Computed values

Mg2Zr3Ag2 intermetallic [Cmmm, No. 65] by r²SCAN -> unscreened plasma energy of free electrons 3.72 eV, least unscreened plasma energy over polarisations 2.61 eV, lowest plasmon 12.12 eV, plasmonic quality −ε1/ε2 at 633 nm 0.64, sunlight absorbed by an opaque piece 31 %, daylight through a 10 nm film 21 %
Co3RuSb8 (cobalt ruthenium antimonide) [P2/m, No. 10] by r²SCAN -> unscreened plasma energy of free electrons 2.37 eV, least unscreened plasma energy over polarisations 1.15 eV, lowest plasmon 17.88 eV, sunlight absorbed by an opaque piece 51 %, daylight through a 10 nm film 15 %, width of hyperbolic range 0.23 eV
CuPtO2 [Pmmm] by r2SCAN+U -> unscreened plasma energy of free electrons 3.69 eV, least unscreened plasma energy over polarisations 1.53 eV, lowest plasmon 3.01 eV, width of clear window above plasmon 0.00 eV, sunlight absorbed by an opaque piece 60 %, daylight through a 10 nm film 61 %
Ca2Al [Pnma] by r²SCAN -> unscreened plasma energy of free electrons 2.01 eV, least unscreened plasma energy over polarisations 1.64 eV, lowest plasmon 10.78 eV, plasmonic quality −ε1/ε2 at 633 nm 0.40, sunlight absorbed by an opaque piece 40 %, daylight through a 10 nm film 33 %
W4Al11 intermetallic [P-1, No. 2] by r²SCAN -> unscreened plasma energy of free electrons 2.63 eV, least unscreened plasma energy over polarisations 1.87 eV, lowest plasmon 18.98 eV, sunlight absorbed by an opaque piece 52 %, daylight through a 10 nm film 23 %, width of hyperbolic range 0.00 eV
La4AgZn intermetallic [P4/mmm, No. 123] by r²SCAN -> unscreened plasma energy of free electrons 3.66 eV, least unscreened plasma energy over polarisations 2.84 eV, lowest plasmon 11.00 eV, plasmonic quality −ε1/ε2 at 633 nm 0.31, sunlight absorbed by an opaque piece 37 %, daylight through a 10 nm film 24 %
Ca3Ag8 intermetallic [Im-3m, No. 229] by r²SCAN -> unscreened plasma energy of free electrons 3.72 eV, lowest plasmon 8.38 eV, plasmonic quality −ε1/ε2 at 633 nm 1.7, sunlight absorbed by an opaque piece 22 %, daylight through a 10 nm film 45 %, mean interband ε2 from 800 to 2500 nm 48
LaSbTe [P4/nmm, No. 129] by r2SCAN+rVV10 -> unscreened plasma energy of free electrons 4.25 eV, least unscreened plasma energy over polarisations 1.39 eV, lowest plasmon 15.18 eV, sunlight absorbed by an opaque piece 52 %, daylight through a 10 nm film 58 %, width of hyperbolic range 0.67 eV